ordered SrTe<sub>0.25</sub>S<sub>0.75</sub> in Pm-3m, No. 221 / GGA-PBEsol / optical anisotropy Δn (n<sub>e</sub> − n<sub>o</sub>): 0.000
Li8TeS3 in Pm-3m / GGA-PBEsol / optical anisotropy Δn (n<sub>e</sub> − n<sub>o</sub>): 0.000
ordered CaTe<sub>0.25</sub>S<sub>0.75</sub> in Pm-3m, No. 221 / GGA-PBEsol / optical anisotropy Δn (n<sub>e</sub> − n<sub>o</sub>): 0.000
Cd3 F8 Pb1 in Pm-3m, No. 221 / GGA-PBEsol / optical anisotropy Δn (n<sub>e</sub> − n<sub>o</sub>): 0.000
delafossite CuAlO2 in R-3m / GGA-PBEsol / optical anisotropy Δn (n<sub>e</sub> − n<sub>o</sub>): -0.347